NdAlGe [#109] by DFT (r2SCAN) -> ΔHf -0.8 eV atom⁻¹